Computed values

1. MnSc2Se4 (space group Fd-3m, No. 227), (1 1 1)-oriented surface, terminated by half a layer of Sc, with Mn beneath: r2SCAN filled surface states above valence top 0.43 eV, tensile surface stress averaged over directions 0.3 N/m
2. C5H16Cl2MgO9P2 (space group P-1, No. 2), (1 -1 0)-oriented surface, terminated by H (out of H2O3), with 2 H (out of H3Cl), H (out of HO), C (out of CHP2O), H (out of H2O), C (out of CH), 2 H (out of H2O2), C (out of CH), H (out of 3 H), CO, 2 H (out of 3 H), H (out of CH), 2 O (out of H2O2), H (out of CH), HO (out of H2O), HP2O (out of CHP2O), HOCl (out of H4OCl), HO3 (out of H2O3) and CCl beneath: r2SCAN+rVV10 filled surface states above valence top 0.15 eV, tensile surface stress averaged over directions 0.2 N/m
3. Ba5Si8O21 (space group C2/c, No. 15), (1 0 0)-oriented surface, O-terminated, with Ba beneath: r2SCAN filled surface states above valence top 0.72 eV, tensile surface stress averaged over directions 0.2 N/m
4. Ruddlesden-Popper dicalcium manganate (space group I41/acd, No. 142), (1 1 0)-oriented surface, O-terminated, with Ca4Mn2O6 beneath: r2SCAN+U filled surface states above valence top 0.68 eV, tensile surface stress averaged over directions 1.7 N/m
5. AlN (aluminum nitride) (space group P42/mnm, No. 136), (1 0 0)-oriented surface, AlN-terminated, with AlN beneath: r2SCAN filled surface states above valence top 0.34 eV, empty surface states below conduction bottom 0.36 eV, tensile surface stress averaged over directions -2.6 N/m
6. Cs3SbO3 (space group P213, No. 198), (1 0 0)-oriented surface, terminated by 2 Cs, with O beneath: r2SCAN+rVV10 filled surface states above valence top 0.18 eV, tensile surface stress averaged over directions 0.4 N/m